Task: estimate the GGA-PBE result for LiAgO (P4/mmm).
Answer: unit cell volume 36.99 Å³, number of formula units Z 1 and volume per atom 12.33 Å³

Q: What does HSE06 give for TlAgF2 (Fm-3m)?
A: The unit cell volume (Z = 4) is 263.5 Å³.